Calculated properties

Sc4CoPt3 (I4/mmm) by r²SCAN => zz component of the Sc electric-field-gradient tensor in its principal axis system -0.85 ×10²¹ V/m², Sc-site field-gradient asymmetry parameter 0.26, magnitude of the Sc quadrupole coupling constant 4.54 MHz, highest-frequency Sc NQR line 0.966 MHz, zz component of the Co electric-field-gradient tensor in its principal axis system -0.62 ×10²¹ V/m², Co-site field-gradient asymmetry parameter 0.00
CuCo4InSe8 (F-43m) by r²SCAN => zz component of the Cu electric-field-gradient tensor in its principal axis system 0.00 ×10²¹ V/m², zz component of the Co electric-field-gradient tensor in its principal axis system -2.22 ×10²¹ V/m², Co-site field-gradient asymmetry parameter 0.00, magnitude of the Co quadrupole coupling constant 22.5 MHz, highest-frequency Co NQR line 4.83 MHz, zz component of the In electric-field-gradient tensor in its principal axis system 0.00 ×10²¹ V/m²